When ZnInAsSe (R3m) is calculated with r²SCAN+rVV10, the volume of the conventional unit cell (hexagonal axes) is 305.8 Å³ and the number of atoms in the cell is 12.

When Ag₃In (Pmmm, #47) is calculated with DFT (r2SCAN), the volume of the conventional unit cell (Z = 1) is 74.08 Å³ and the volume per atom is 18.52 Å³.